DFT-r2SCAN predicts that orthorhombic Ti5Rh4Pd (Pmmm) has an atomic volume of 14.9 Å³/atom. DFT (LDA) predicts that CdHg3Te4 (I-42m) (at 1 GPa) has an atomic volume of 33.1 Å³/atom. DFT-r2SCAN predicts that monoclinic CaMgVO4F (C2/c) has an atomic volume of 12.3 Å³/atom. r2SCAN+rVV10 predicts that trigonal PbPmInBr6 (P-31c) has an atomic volume of 37.4 Å³/atom.